When Ti2Ga in P63/mmc is calculated with AM05, the total spin moment per formula unit is 0.00 μB. We ran rev-vdW-DF2 on CuPb₇I₁₆ in C2/m (remark: the magnetic order is undecided) and found that its total spin moment per formula unit is 1.00 μB. We ran r2SCAN on LiCs₇Si₈ in Pa3̄ and found that its total spin moment per formula unit is 0.00 μB. When PtBiSe in R3m is calculated with r²SCAN+D4, the total spin moment per formula unit is 0.00 μB. When super-tetragonal BFO is calculated with LAK (remark: not the ground state), the total spin moment per formula unit is 5.0 μB. We ran r²SCAN+rVV10 on Ge₁₅Si₈ in Pm3̄n and found that its total spin moment per formula unit is 0.00 μB. We ran r2SCAN on InSi₄P in C2 and found that its total spin moment per formula unit is 0.00 μB. We ran B3LYP on C15 LaRh2 in Fd-3m and found that its total spin moment per formula unit is 0.00 μB.